According to r2SCAN-L, β-AgI (P63mc) has a volume of the unit cell of 144.5 Å³, a number of atoms in the cell of 4 and a volume per atom of 36.12 Å³. At the r²SCAN level, tetragonal CoLi4Y5 (P4/mmm, tetragonal) shows a volume of the unit cell of 246.2 Å³ and a number of atoms in the cell of 10. At the PBEsol level, orthorhombic AgCl3Na2 (Immm, orthorhombic) shows a volume of the unit cell (12 atoms) of 254.8 Å³ and a volume per atom of 21.24 Å³. At the r²SCAN level, orthorhombic NbRuTa14 (Cmmm, orthorhombic) shows a volume of the unit cell of 566.1 Å³ and a number of formula units Z of 2. According to PBEsol, NbZr2CN2 (P3m1) has a volume of the unit cell of 69.52 Å³ and a number of formula units Z of 1. According to PET-OMat-S (machine-learned potential), tetragonal Mn5V4 (I4/mmm, tetragonal) has a volume of the unit cell of 212.1 Å³, a number of atoms in the cell of 18 and a volume per atom of 11.78 Å³. At the PBE level, rhombohedral Bi7Co6Pd14 (R-3, rhombohedral) shows a volume of the unit cell (hexagonal axes) of 1430 Å³, a number of formula units Z of 3 and a volume per atom of 17.65 Å³. At the PBEsol level, CrRuP (P-62m) shows a volume of the unit cell (Z = 3) of 113.9 Å³.